Task: estimate the r2SCAN+rVV10 result for KNa3Ag2Sb2 [Pm].
Answer: energy above hull 20 meV/atom, cohesive energy 2.45 eV/atom, density 4.24 g/cm³ and formation energy with spin-orbit coupling -0.416 eV/atom

Q: What does r2SCAN+U give for Sr2ScNpO6 [P21/c]?
A: The energy above hull is 0.0 meV/atom and the density is 6.45 g/cm³.

Q: What does r2SCAN meta-GGA give for LaAs5 [P2_1/m]?
A: The energy above hull is 27 meV/atom, the cohesive energy is 3.64 eV/atom and the density is 5.83 g/cm³.

Q: What does r2SCAN+rVV10 give for LiFr2SbBr6 [Fm-3m]?
A: The energy above hull is 8 meV/atom, the density is 5.19 g/cm³ and the formation energy with spin-orbit coupling is -1.464 eV/atom.

Q: What does r2SCAN meta-GGA give for Cu6SnWSe8 [F-43m]?
A: The energy above hull is 0.0 meV/atom, the cohesive energy is 3.80 eV/atom, the density is 6.07 g/cm³ and the formation energy with spin-orbit coupling is -0.369 eV/atom.

Task: estimate the r2SCAN+U result for PaCrBiO5 [C2/c].
Answer: energy above hull 364 meV/atom, density 7.45 g/cm³ and formation energy with spin-orbit coupling -2.393 eV/atom

Task: estimate the r2SCAN+U result for CaMgVF6 [P-31c].
Answer: energy above hull 31 meV/atom and density 3.25 g/cm³

Task: estimate the r2SCAN+rVV10 result for ZnY3S [Pnma].
Answer: energy above hull 50 meV/atom, cohesive energy 4.61 eV/atom and density 4.88 g/cm³

Q: What does r2SCAN meta-GGA give for ZnPdF5 [C2/c]?
A: The energy above hull is 70 meV/atom, the cohesive energy is 3.31 eV/atom and the density is 4.61 g/cm³.

Q: What does r2SCAN meta-GGA give for AlBaIO6 [P312]?
A: The energy above hull is 0.0 meV/atom, the cohesive energy is 4.60 eV/atom, the density is 4.96 g/cm³ and the formation energy with spin-orbit coupling is -1.935 eV/atom.

Q: What does r2SCAN+rVV10 give for SnClF3 [R-3]?
A: The energy above hull is 77 meV/atom, the cohesive energy is 3.73 eV/atom, the density is 3.72 g/cm³ and the formation energy with spin-orbit coupling is -2.242 eV/atom.

Q: What does r2SCAN meta-GGA give for lithium nitrate (LiNO3) [R-3c]?
A: The energy above hull is 0.0 meV/atom, the cohesive energy is 4.01 eV/atom and the density is 2.42 g/cm³.
When it is measured, the density is 2.38 g/cm³ (298 K).

Task: estimate the r2SCAN+rVV10 result for Bi3O2S3 [I4/mmm].
Answer: energy above hull 31 meV/atom, cohesive energy 3.66 eV/atom, density 7.63 g/cm³ and formation energy with spin-orbit coupling -0.691 eV/atom

Task: estimate the r2SCAN meta-GGA result for ZrBaNaF7 [Pnma].
Answer: energy above hull 0.0 meV/atom, cohesive energy 5.46 eV/atom and density 4.57 g/cm³

Q: What does r2SCAN+rVV10 give for NaMgSb [P4/nmm]?
A: The energy above hull is 0.0 meV/atom, the cohesive energy is 2.56 eV/atom, the density is 3.46 g/cm³ and the formation energy with spin-orbit coupling is -0.644 eV/atom.

Q: What does r2SCAN meta-GGA give for PdGeRuO6 [P42nm]?
A: The energy above hull is 26 meV/atom, the cohesive energy is 4.63 eV/atom and the density is 6.80 g/cm³.

Task: estimate the r2SCAN+rVV10 result for Pb8TlO4Br9 [P4/n].
Answer: energy above hull 0.0 meV/atom, cohesive energy 3.55 eV/atom, density 7.11 g/cm³ and formation energy with spin-orbit coupling -1.081 eV/atom

Q: What does r2SCAN+rVV10 give for Na2Mg(SO4)2·16H2O [P-1]?
A: The energy above hull is 3 meV/atom, the cohesive energy is 3.80 eV/atom and the density is 1.68 g/cm³.

Task: estimate the r2SCAN+rVV10 result for Sn2ZnBaF8 [P-1].
Answer: energy above hull 74 meV/atom, cohesive energy 4.38 eV/atom, density 5.35 g/cm³ and formation energy with spin-orbit coupling -2.883 eV/atom

Task: estimate the r2SCAN+rVV10 result for C16H30Si2 [P-1].
Answer: energy above hull 123 meV/atom, cohesive energy 4.34 eV/atom and density 1.08 g/cm³

Q: What does r2SCAN meta-GGA give for Ti3AlS6 [P-1]?
A: The energy above hull is 59 meV/atom, the cohesive energy is 5.02 eV/atom and the density is 3.36 g/cm³.

Q: What does r2SCAN meta-GGA give for Bi2O9S2 [P-1]?
A: The energy above hull is 0.0 meV/atom, the cohesive energy is 4.25 eV/atom, the density is 5.84 g/cm³ and the formation energy with spin-orbit coupling is -1.403 eV/atom.

Task: estimate the r2SCAN+rVV10 result for PbTlPSe4 [Pna2_1].
Answer: energy above hull 0.0 meV/atom, cohesive energy 3.25 eV/atom, density 6.41 g/cm³ and formation energy with spin-orbit coupling -0.361 eV/atom

Q: What does r2SCAN meta-GGA give for bøgvadite (Al4SrBa2Na2F20)?
A: The energy above hull is 1 meV/atom, the cohesive energy is 5.29 eV/atom and the density is 3.99 g/cm³.
Measurements on Al4SrBa2Na2F20 (bøgvadite) find a density of 3.85 g/cm³ (single crystal, specific gravity).

Q: What does r2SCAN meta-GGA give for AlGaAg2O4 [P-3m1]?
A: The energy above hull is 8 meV/atom, the cohesive energy is 4.74 eV/atom and the density is 6.80 g/cm³.

Task: estimate the r2SCAN+rVV10 result for ZnSr2SbAs [Cmc2_1].
Answer: energy above hull 23 meV/atom, cohesive energy 3.35 eV/atom, density 4.97 g/cm³ and formation energy with spin-orbit coupling -1.065 eV/atom

Task: estimate the r2SCAN+U result for Ta2CrZn2O8 [P-1].
Answer: energy above hull 73 meV/atom, density 7.48 g/cm³ and formation energy with spin-orbit coupling -2.536 eV/atom

Q: What does r2SCAN meta-GGA give for TiCuKS3 [P2_1/m]?
A: The energy above hull is 0.0 meV/atom, the cohesive energy is 4.35 eV/atom and the density is 3.30 g/cm³.

Task: estimate the r2SCAN+rVV10 result for TiLiRbCl6 [P312].
Answer: energy above hull 46 meV/atom, cohesive energy 3.74 eV/atom and density 2.34 g/cm³

Task: estimate the r2SCAN+rVV10 result for SnTl2GeCl6 [Cm].
Answer: energy above hull 65 meV/atom, cohesive energy 3.12 eV/atom, density 4.37 g/cm³ and formation energy with spin-orbit coupling -1.073 eV/atom

Q: What does r2SCAN+rVV10 give for C13H20ClN3O2 [P-1]?
A: The energy above hull is 139 meV/atom, the cohesive energy is 4.58 eV/atom and the density is 1.40 g/cm³.

Q: What does r2SCAN+U give for Rb2CaNiF6 [Fm-3m]?
A: The energy above hull is 0.0 meV/atom and the density is 4.15 g/cm³.